Simulation summary

GGA-PBE run on HgAlInTe₂Se₂ [C2, monoclinic] finished: volume of the conventional unit cell = 448.1 Å³, number of formula units Z = 2, volume per atom = 32.01 Å³
MACE-MPA-0 (machine-learned potential) run on Ag₄WO₄ [I4/mmm, tetragonal] finished: volume of the unit cell = 269.8 Å³, number of atoms in the cell = 18, volume per atom = 14.99 Å³
SevenNet-0 (machine-learned potential) run on V₂MnIr₉ [P4/mmm, tetragonal] (remark: not the ground state) finished: unit cell volume = 168.6 Å³, number of atoms in the cell = 12
GGA-PBE run on GeNiSi [F4̄3m, cubic] finished: conventional cell volume (12 atoms) = 176.5 Å³
r²SCAN run on BiInTeO6 [P-31c] finished: unit cell volume (Z = 2) = 248.4 Å³
MACE-MPA-0 (machine-learned potential) run on VSn₃S₄Te₄ [C2, monoclinic] finished: cell volume (Z = 2) = 683.8 Å³
HISS run on Ba₂Pt₄Sn₃Bi [P4̄m2, tetragonal] finished: unit cell volume = 245.1 Å³, number of formula units Z = 1, volume per atom = 24.51 Å³
GGA-PBEsol run on In₃Al₂N₂Sb₃ [R3m, rhombohedral] finished: conventional cell volume (hexagonal axes) = 718.9 Å³, number of formula units Z = 3, volume per atom = 23.96 Å³